Calculated properties

WMnRuAl (space group F$\bar{4}$3m, #216) by DFT (LDA) (remark: without LO-TO splitting) => top zone-centre optical mode 342 cm⁻¹
Hf$_{3}$Te$_{2}$ (space group I4/mmm, #139), uniaxial strain ε = +4.5% along [100] by rVV10 (remark: without LO-TO splitting) => top zone-centre optical mode 166 cm⁻¹
Ba$_{2}$InO$_{3}$Cl (space group P4/nmm, #129) by DFT-PBEsol (remark: without LO-TO splitting) => top zone-centre optical mode 567 cm⁻¹
FeIr7 (space group Fm-3m), at 20 GPa by SevenNet-l3i5 (machine-learned potential) (remark: not the ground state; without LO-TO splitting) => top zone-centre optical mode 220 cm⁻¹